DFT results

MgP2O6 (#162) / r2SCAN meta-GGA / minimum optical phonon frequency ω_min at the Γ point (imaginary modes negative): 293.7 1/cm / orientation-averaged phonon thermal conductivity at room temperature: 36.65 W/m-K / κL (⊥ c, 300 K): 47.66 W/m-K / c-axis κ_lat at room temperature: 14.63 W/m-K / mean κ_lat of the monoisotopic crystal at room temperature: 37.51 W/m-K
CuSnAsTe (#160) / DFT (PBEsol) / minimum optical phonon frequency ω_min at the Γ point (imaginary modes negative): 37.53 1/cm
Ba3MgO (#221), -1% biaxial strain in the (001) plane / DFT (PBEsol) / minimum optical phonon frequency ω_min at the Γ point (imaginary modes negative): 20.57 1/cm
PtBiS (#198) / DFT (PBEsol) / minimum optical phonon frequency ω_min at the Γ point (imaginary modes negative): 52.39 1/cm